First-principles data

| Crystal | Space group | Theory | Result |
|---|---|---|---|
| hexagonal GeSSe | P6<sub>3</sub>mc | DFT-LDA | cell volume 120.1 Å³; number of formula units Z 2 |
| trigonal AuMnNbS<sub>4</sub> | P-3m1 | r²SCAN+rVV10 | cell volume (14 atoms) 260.7 Å³; volume per atom 18.62 Å³ |